DFT results

Eu(H2SO4)2(HSO4)2 (P-1); r2SCAN+rVV10; energy above hull: 35 meV/atom; cohesive energy: 4.24 eV/atom; density: 2.89 g/cm³
film of hexagonal magnesium(0001) on hexagonal sodium peroxide (0001), lattice match 2; r2SCAN+rVV10; shortest distance across: 1.91 Å; interface dipole: 2.15 eV
SrPd3Ag2 (P6/mmm); r²SCAN; net magnetic moment: 0.00 μB/atom
ZB indium phosphide, Sn–Zn complex (Sn_In–Zn_In); HSE (remark: shallow levels aren't counted); only stable charge: 0 e